r2SCAN predicts that rhombohedral MgZn₆Se₅Te₂ (R3m) (+1.6% biaxial strain parallel to (0001)) has a hole eff. mass (directional harmonic avg.) of 0.400 m₀, a strain energy of 4.135 meV/atom and an average in-plane stress (tensile positive) of 1.718 GPa.
PBEsol predicts that tetragonal Na₂UF₈ (I4/mmm) (+3.6% (001) biaxial strain, out-of-plane dimension fixed) has a hole eff. mass (directional harmonic avg.) of 5.131 m₀, a strain energy of 4.420 meV/atom and an average in-plane stress (tensile positive) of 1.210 GPa.
PBEsol predicts that tetragonal NaMg₂AlS₄ (I4̄2m) (remark: doubtful) has a hole eff. mass (directional harmonic avg.) of 1.735 m₀.
r2SCAN gives rhombohedral KAg₂PCl₆ (R3) (+3% (0001) biaxial strain, out-of-plane dimension fixed) (remark: doubtful) a hole eff. mass (directional harmonic avg.) of 2.336 m₀.
r2SCAN predicts that Sr2Ni3O8 (C2/m) (remark: doubtful) has a hole eff. mass (directional harmonic avg.) of 2.916 m₀.
HLE17 predicts that TlAt (Fm-3m) has a hole eff. mass (directional harmonic avg.) of 0.481 m₀.
r2SCAN predicts that Pb2Cd2SnS5 (I4mm) has a hole eff. mass (directional harmonic avg.) of 0.271 m₀.
HSE06 gives Rb2LaReN4 (I-4) (remark: doubtful) a hole eff. mass (directional harmonic avg.) of 2.327 m₀.
optB88-vdW gives cubic Na₈Se₃S (Pm3̄m) a hole eff. mass (directional harmonic avg.) of 0.808 m₀.
r2SCAN+D3(BJ)-ATM predicts that Hf4ZrS6Se4 (P3m1) has a hole eff. mass (directional harmonic avg.) of 0.343 m₀.
BEEF-vdW predicts that KAu2PSe4 (I222) has a hole eff. mass (directional harmonic avg.) of 0.729 m₀, a G_Hill of 4.71 GPa, a VRH Young's modulus of 12.75 GPa, a Poisson's ratio (Voigt–Reuss–Hill average) of 0.354 and a polycrystalline longitudinal sound velocity of 1.976 km/s.
r2SCAN+D3(BJ) predicts that monoclinic C₂H₆Mg (P2₁/c) (cell parameters taken from C₂H₆Zn) (remark: doubtful) has a hole eff. mass (directional harmonic avg.) of 2.024 m₀.
PBEsol+D3 predicts that orthorhombic H₅AsCl₂ (Imm2) (remark: doubtful) has a hole eff. mass (directional harmonic avg.) of 1.326 m₀.
r2SCAN gives monoclinic Al₄GaNPAs₃ (Cm) (remark: doubtful) a hole eff. mass (directional harmonic avg.) of 0.443 m₀.
PBEsol+D3(BJ) gives monoclinic LiSeAsS (Cm) (remark: doubtful) a hole eff. mass (directional harmonic avg.) of 0.097 m₀.
HSE06+D3 predicts that triclinic C₁₀H₅ClO₃ (P1̄) (remark: doubtful) has a hole eff. mass (directional harmonic avg.) of 6.910 m₀.
r2SCAN gives rhombohedral Pb₃Sc₄O₉ (R3̄m) (remark: doubtful) a hole eff. mass (directional harmonic avg.) of 1.765 m₀.
r2SCAN+D3(BJ) gives triclinic C₅H₉Br₄Hg₂NO₂ (P1) (remark: doubtful) a hole eff. mass (directional harmonic avg.) of 1.627 m₀.
r2SCAN+D3(BJ) gives hexagonal W₂MoSe₆ (P6̄m2) (at a pressure of 1.5 GPa) a hole eff. mass (directional harmonic avg.) of 0.855 m₀.
TASK predicts that triclinic RbNbI₂Cl₄ (P1̄) (remark: doubtful) has a hole eff. mass (directional harmonic avg.) of 1.905 m₀.
PBEsol gives PbSb2O6 (P-31m) (-4.5% biaxial strain in the (0001) plane, other dimensions held) a hole eff. mass (directional harmonic avg.) of 0.608 m₀, a strain energy of 71.37 meV/atom and an average in-plane stress (tensile positive) of -18.58 GPa.
rVV10 gives C4H5NO4S (P-1) (-1% biaxial strain in the (100) plane) a hole eff. mass (directional harmonic avg.) of 4.454 m₀, a strain energy of 0.073 meV/atom and an average in-plane stress (tensile positive) of -0.131 GPa.
PBEsol predicts that cubic Cs₃PoF (Pm3̄m) has a hole eff. mass (directional harmonic avg.) of 0.452 m₀, a G_Hill of 10.18 GPa, a VRH Young's modulus of 25.55 GPa, an elastic stiffness coefficient c11 of 33.74 GPa and an elastic stiffness coefficient c12 of 9.25 GPa.
TASK gives tetragonal BeLi₂F₄ (I4̄2m) a hole eff. mass (directional harmonic avg.) of 2.307 m₀.